DFT results

DFT (r2SCAN) predicts that ScCoSi (Pnma, orthorhombic) has a magnetic moment of 0.00 μB per formula unit.